First-principles data

[HSE06 hybrid DFT] melt-quenched amorphous SrTiO3, C_i center, site average (remark: this method failed its lab check; a learned potential made the glass): transition level ε(-2/+2) measured from the VBM = 3.71 eV, transition level ε(-2/+2) measured down from the CBM = 1.09 eV
[DD-RSH-CAM] monoclinic Cu2HfSeTe2 (space group C2/m), V_Se center: transition level ε(+1/+2) measured from the VBM = 0.10 eV, transition level ε(+1/+2) measured down from the CBM = 0.89 eV, transition level ε(0/+1) measured from the VBM = 0.26 eV, transition level ε(0/+1) measured down from the CBM = 0.74 eV
[HSE06 hybrid DFT] SrGeO3 (space group P-1), interstitial Ge (remark: further charges may be stable): transition level ε(+2/+4) measured from the VBM = 1.74 eV, transition level ε(+2/+4) measured down from the CBM = 3.51 eV, transition level ε(0/+2) measured from the VBM = 3.62 eV, transition level ε(0/+2) measured down from the CBM = 1.63 eV
[DD-RSH-CAM] orthorhombic BO2SeY (space group Cmc21), N_O center, at (0, 0.03, 0.08), Wyckoff 4a: transition level ε(-1/0) measured from the VBM = 0.12 eV, transition level ε(-1/0) measured down from the CBM = 4.19 eV